First-principles data

crystal; space group; system; functional; remark; result
ferroelectric CsH2O4P; -; -; r2SCAN meta-GGA; signs depend on the cell's orientation; "piezoelectric coefficient e34 -0.06 C m⁻²; piezoelectric coefficient e36 -0.01 C m⁻²"
Pb6STe5(10-10); P-3m1; slab thickness = 7.8 Å; HSE06 hybrid DFT; -; computed lowest direct bandgap 1.076 eV
Ga3PtY4; Imm2; at p = 1.5 GPa; r2SCAN meta-GGA; -; "a-axis lattice constant 3.941 angstrom; unit-cell edge length b 4.313 angstrom; unit cell dimension c 21.67 angstrom; ρ 6.852 g/cm³; mean nearest-neighbor separation 2.822 angstrom; minimum distance from Pt to its nearest neighbors 2.766 angstrom"
LiMo2O4; Cc; -; r²SCAN+U; -; cell volume per atom 11.9 Å^3/atom